{"formula": "triclinic Cs2AlGaC4O12", "sg": "No. 2", "case": "uniaxially strained by -2% along [100]", "xc": "r²SCAN", "longest Cs–neighbour distance in the first coordination sphere [Å]": 3.077, "avg. transverse strain ε_T [%]": 0.575}